Computed values

Hf₃CN₂ (space group C2/m) by WC (remark: doubtful: it includes the strain energy of another functional's geometry) -> energy relative to the C2/m order with 50% unlike pairs 9.224 meV/atom